Simulation summary

According to r2SCAN, MgHfFe₄ (F4̄3m) has an energy above hull of 96 meV/atom, a cohesive energy of 4.49 eV/atom, a states at Fermi level of 1.23 per eV per atom, an unenhanced Sommerfeld coefficient of 17.34 mJ/(mol K²), a density of 8.29 g/cm³ and a formation energy with spin-orbit coupling of -0.037 eV/atom.
At the r2SCAN level, Sc₄In (I4/m) shows an energy above hull of 84 meV/atom, a cohesive energy of 3.92 eV/atom, a states at Fermi level of 0.75 per eV per atom, an unenhanced Sommerfeld coefficient of 8.80 mJ/(mol K²) and a density of 4.13 g/cm³.
At the r2SCAN+rVV10 level, Au₂PuCl₆ (C2/c) shows an energy above hull of 77 meV/atom, a cohesive energy of 3.39 eV/atom, a states at Fermi level of 0.47 per eV per atom, an unenhanced Sommerfeld coefficient of 9.90 mJ/(mol K²), a density of 5.79 g/cm³ and a formation energy with spin-orbit coupling of -1.256 eV/atom.
At the r2SCAN level, TiTa₃Ir₄ (P4/mmm) shows an energy above hull of 10 meV/atom, a cohesive energy of 7.85 eV/atom, a states at Fermi level of 0.67 per eV per atom, an unenhanced Sommerfeld coefficient of 12.64 mJ/(mol K²), a density of 18.12 g/cm³ and a formation energy with spin-orbit coupling of -0.723 eV/atom.
According to r2SCAN, Mg8Ir2Ga (C2/m) has an energy above hull of 60 meV/atom, a cohesive energy of 3.07 eV/atom, a states at Fermi level of 0.29 per eV per atom, an unenhanced Sommerfeld coefficient of 7.6 mJ/(mol K²), a density of 5.37 g/cm³ and a formation energy with spin-orbit coupling of -0.262 eV/atom.
According to r2SCAN, ZrTaCo₂ (Amm2) has an energy above hull of 101 meV/atom, a cohesive energy of 5.94 eV/atom, a states at Fermi level of 0.73 per eV per atom, an unenhanced Sommerfeld coefficient of 6.84 mJ/(mol K²), a density of 10.72 g/cm³ and a formation energy with spin-orbit coupling of -0.167 eV/atom.
According to r2SCAN, Zr₄CoGa₁₂ (Im3̄m) has an energy above hull of 75 meV/atom, a cohesive energy of 4.06 eV/atom, a states at Fermi level of 0.38 per eV per atom, an unenhanced Sommerfeld coefficient of 15.3 mJ/(mol K²) and a density of 7.47 g/cm³.
At the r2SCAN+rVV10 level, NbBi (Pmma) shows an energy above hull of 90 meV/atom, a cohesive energy of 4.63 eV/atom, a states at Fermi level of 0.60 per eV per atom, an unenhanced Sommerfeld coefficient of 2.82 mJ/(mol K²), a density of 9.94 g/cm³ and a formation energy with spin-orbit coupling of 0.056 eV/atom.
According to r2SCAN+rVV10, Ba₈Bi₅S (I4̄) has an energy above hull of 29 meV/atom, a cohesive energy of 3.74 eV/atom, a states at Fermi level of 0.62 per eV per atom, an unenhanced Sommerfeld coefficient of 20.4 mJ/(mol K²), a density of 6.33 g/cm³ and a formation energy with spin-orbit coupling of -1.345 eV/atom.
At the r2SCAN level, Mg5Rh6In (Immm) shows an energy above hull of 0.0 meV/atom, a cohesive energy of 4.14 eV/atom, a states at Fermi level of 0.42 per eV per atom, an unenhanced Sommerfeld coefficient of 12.0 mJ/(mol K²) and a density of 7.85 g/cm³.
At the r2SCAN level, BaZnSn (P4/nmm) shows an energy above hull of 39 meV/atom, a cohesive energy of 2.85 eV/atom, a states at Fermi level of 0.16 per eV per atom, an unenhanced Sommerfeld coefficient of 1.17 mJ/(mol K²), a density of 5.82 g/cm³ and a formation energy with spin-orbit coupling of -0.600 eV/atom.
According to r2SCAN, ZnSn₂ (Fm3̄m) has an energy above hull of 158 meV/atom, a cohesive energy of 2.51 eV/atom, a states at Fermi level of 0.31 per eV per atom, an unenhanced Sommerfeld coefficient of 2.19 mJ/(mol K²), a density of 6.72 g/cm³ and a formation energy with spin-orbit coupling of 0.160 eV/atom.
According to r2SCAN, Co₅PtAl₆ (Cmmm) has an energy above hull of 6 meV/atom, a cohesive energy of 4.87 eV/atom, a states at Fermi level of 0.21 per eV per atom, an unenhanced Sommerfeld coefficient of 6.0 mJ/(mol K²), a density of 7.53 g/cm³ and a formation energy with spin-orbit coupling of -0.624 eV/atom.
According to r2SCAN, RuPtGa₂ (P4/mmm) has an energy above hull of 49 meV/atom, a cohesive energy of 4.92 eV/atom, a states at Fermi level of 0.24 per eV per atom, an unenhanced Sommerfeld coefficient of 2.24 mJ/(mol K²), a density of 12.89 g/cm³ and a formation energy with spin-orbit coupling of -0.483 eV/atom.
According to r2SCAN, HfZr₂ (Cmcm) has an energy above hull of 38 meV/atom, a cohesive energy of 5.91 eV/atom, a states at Fermi level of 0.69 per eV per atom, an unenhanced Sommerfeld coefficient of 4.86 mJ/(mol K²), a density of 8.64 g/cm³ and a formation energy with spin-orbit coupling of 0.006 eV/atom.
At the r2SCAN level, ScZrCu₃ (C2/m) shows an energy above hull of 94 meV/atom, a cohesive energy of 4.40 eV/atom, a states at Fermi level of 0.46 per eV per atom, an unenhanced Sommerfeld coefficient of 5.40 mJ/(mol K²) and a density of 6.73 g/cm³.
According to r2SCAN, YPt₈Sb₂ (C2/m) has an energy above hull of 83 meV/atom, a cohesive energy of 5.48 eV/atom, a states at Fermi level of 0.49 per eV per atom, an unenhanced Sommerfeld coefficient of 12.6 mJ/(mol K²), a density of 15.6 g/cm³ and a formation energy with spin-orbit coupling of -0.467 eV/atom.
According to r2SCAN, TiVNi (P4/nmm) has an energy above hull of 57 meV/atom, a cohesive energy of 4.88 eV/atom, a states at Fermi level of 0.83 per eV per atom, an unenhanced Sommerfeld coefficient of 5.91 mJ/(mol K²) and a density of 6.50 g/cm³.
According to r2SCAN, La₅In₂ (Ibam) has an energy above hull of 36 meV/atom, a cohesive energy of 3.89 eV/atom, a states at Fermi level of 0.95 per eV per atom, an unenhanced Sommerfeld coefficient of 15.68 mJ/(mol K²) and a density of 6.50 g/cm³.
At the r2SCAN level, CaScPt₂Zn₂ (P3̄m1) shows an energy above hull of 76 meV/atom, a cohesive energy of 4.27 eV/atom, a states at Fermi level of 0.67 per eV per atom, an unenhanced Sommerfeld coefficient of 9.54 mJ/(mol K²), a density of 8.74 g/cm³ and a formation energy with spin-orbit coupling of -0.843 eV/atom.
According to r2SCAN, Sc₄Pd₂ZnAl (R3̄m) has an energy above hull of 37 meV/atom, a cohesive energy of 4.33 eV/atom, a states at Fermi level of 0.61 per eV per atom, an unenhanced Sommerfeld coefficient of 11.52 mJ/(mol K²) and a density of 5.45 g/cm³.
According to r2SCAN, YScAu₂Si₂ (P3m1) has an energy above hull of 12 meV/atom, a cohesive energy of 4.90 eV/atom, a states at Fermi level of 0.22 per eV per atom, an unenhanced Sommerfeld coefficient of 3.06 mJ/(mol K²), a density of 8.49 g/cm³ and a formation energy with spin-orbit coupling of -0.879 eV/atom.
At the r2SCAN level, Sc₆RhGa₅ (Cmmm) shows an energy above hull of 41 meV/atom, a cohesive energy of 4.36 eV/atom, a states at Fermi level of 0.39 per eV per atom, an unenhanced Sommerfeld coefficient of 11.0 mJ/(mol K²) and a density of 5.45 g/cm³.
At the r2SCAN+rVV10 level, Sn₄Bi₂Sb (R3̄m) shows an energy above hull of 53 meV/atom, a cohesive energy of 3.06 eV/atom, a states at Fermi level of 0.37 per eV per atom, an unenhanced Sommerfeld coefficient of 6.16 mJ/(mol K²), a density of 7.97 g/cm³ and a formation energy with spin-orbit coupling of 0.056 eV/atom.